{"compound": "calcite-type GaBO3", "system": "F_O", "method": "the study of a defect in DD-RSH-CAM (with r2SCAN's lattice and size correction)", "depth of the defect donor level below the conduction band edge (DD-RSH-CAM functional) [eV]": 0.72, "DD-RSH-CAM acceptor ionisation energy of the defect, measured from the valence band edge [eV]": 7.25, "DD-RSH-CAM depth of the defect's deepest level from the nearer band edge [eV]": 0.72}
{"compound": "SnGe2O6", "space_group": "C2/c", "system": "O_i", "method": "the study of a defect in DD-RSH-CAM (with r2SCAN's lattice and size correction)", "depth of the defect donor level below the conduction band edge (DD-RSH-CAM functional) [eV]": 3.34, "DD-RSH-CAM acceptor ionisation energy of the defect, measured from the valence band edge [eV]": 4.79, "DD-RSH-CAM depth of the defect's deepest level from the nearer band edge [eV]": 3.32}